Calculated properties

When Sr6SeS5 (#12) is calculated with r2SCAN+rVV10, the cell volume is 665.8 Å³ and the number of formula units Z is 2.
We ran PBE on Hf2ZrTiO8 (R3m) and found that its volume of the unit cell (hexagonal axes) is 384.1 Å³ and its number of formula units Z is 3.
When TeO2 (#164) is calculated with r2SCAN, the unit cell volume is 46.89 Å³ and the number of formula units Z is 1.
We ran SevenNet-0 (machine-learned potential) on Fe2IrNi5 (#139) and found that its unit cell volume (16 atoms) is 184.3 Å³.
We ran r2SCAN+U on NaFeCrO5 (P21) and found that its volume of the unit cell is 257.9 Å³ and its number of formula units Z is 2.
We ran r2SCAN on Li2BeCl4 (#62) and found that its cell volume V (28 atoms) is 527.2 Å³.
We ran r2SCAN on In4P3Sb (P-43m) and found that its unit cell volume is 223.4 Å³ and its number of formula units Z is 1.
When InAlAsSb (#160) is calculated with SevenNet-l3i5 (machine-learned potential), the unit cell volume (hexagonal axes) is 359.4 Å³ and the number of formula units Z is 3.
When TaVTe3 (#12) is calculated with r2SCAN+rVV10, the volume of the conventional unit cell is 515.6 Å³ and the number of atoms in the cell is 20.
We ran r2SCAN+U on MnNbBO5 (#15) and found that its cell volume V is 338.2 Å³, its number of formula units Z is 4 and its volume per atom is 10.57 Å³.
When LaGe2Al2 (#139) is calculated with r2SCAN, the cell volume V is 206.1 Å³ and the number of formula units Z is 2.
When β-NaGaO2 is calculated with HSE06, the unit-cell volume is 211.7 Å³, the number of atoms in the cell is 16 and the volume per atom is 13.23 Å³.
When ScTiSi (#129) is calculated with PBEsol, the conventional cell volume is 105.7 Å³ and the number of formula units Z is 2.
We ran LDA on TaNb2C3 (#155) and found that its cell volume (hexagonal axes, Z = 3) is 201.3 Å³.
We ran PBEsol on Mg3La3PdAu2 (P-62m) and found that its conventional cell volume (Z = 1) is 217.0 Å³ and its volume per atom is 24.11 Å³.
We ran PBEsol on Ag2CdSiSe2Te2 (#42) and found that its volume of the conventional unit cell (Z = 4) is 885.4 Å³.
When CuGa2PSe2 (#119) is calculated with PBEsol, the unit cell volume (12 atoms) is 252.1 Å³.
When PbSnSeTe (Pmm2) is calculated with PBEsol, the volume of the unit cell (8 atoms) is 238.5 Å³.
We ran PBEsol on SrSbO2Cl (P21/m) and found that its unit-cell volume is 208.6 Å³ and its number of atoms in the cell is 10.
When AlW2O6 (#2) is calculated with r2SCAN, the conventional cell volume is 371.9 Å³ and the number of formula units Z is 4.
When PbZnF6 (#148) is calculated with PBE, the unit cell volume (hexagonal axes, Z = 3) is 369.8 Å³.
We ran r2SCAN on spinel ZnCr2S4 (Fd-3m) and found that its unit cell volume is 1001 Å³, its number of formula units Z is 8 and its volume per atom is 17.88 Å³.
When Ca6HfS8 (#225) is calculated with HSE06, the unit cell volume is 1447 Å³, the number of atoms in the cell is 60 and the volume per atom is 24.12 Å³.
When CoSn(PO4)2 (#11) is calculated with r2SCAN+U, the unit-cell volume is 285.4 Å³, the number of formula units Z is 2 and the volume per atom is 11.89 Å³.
We ran SCAN on wurtzite SiGe (#186) and found that its cell volume (4 atoms) is 85.22 Å³ and its volume per atom is 21.31 Å³.
When C8H6O4S2 (#2) is calculated with r2SCAN+D4, the cell volume V (Z = 1) is 220.4 Å³.
When Be3CrO6 (#157) is calculated with r2SCAN, the cell volume V (Z = 1) is 94.30 Å³.
We ran SevenNet-0 (machine-learned potential) on MgSn4Se3Te2 (#8) and found that its cell volume (20 atoms) is 576.0 Å³.
When MgSn2As2S2 (#166) is calculated with HSE06+D3, the unit cell volume (hexagonal axes, Z = 3) is 508.4 Å³ and the volume per atom is 24.21 Å³.
We ran PET-OMAD-S+D3(BJ) (machine-learned potential) on Sr2CaBr6 (#12) and found that its conventional cell volume is 565.7 Å³ and its number of atoms in the cell is 18.
We ran PET-OMat-S (machine-learned potential) on PdNi3Ge2Si2 (#6) and found that its cell volume is 109.1 Å³ and its number of formula units Z is 1.
When TlHgGaCl4 (#12) is calculated with r2SCAN+rVV10, the cell volume V (Z = 4) is 946.4 Å³.